La4O5F2 [R-3m]
functional: r2SCAN meta-GGA
conventional cell volume (hexagonal axes): 532.0 Å³
number of atoms in the cell: 33
volume per atom: 16.12 Å³

monoclinic Ag2 Hg1 I4 [P2_1]
functional: r2SCAN meta-GGA
volume of the conventional unit cell: 533.4 Å³
number of formula units Z: 2